{"formula": "MnHgSe2", "sg": "R-3m", "case": "(11-20) surface, 6.7 Å film", "xc": "HSE06", "total magnetic moment per atom [μB/atom]": 0.8}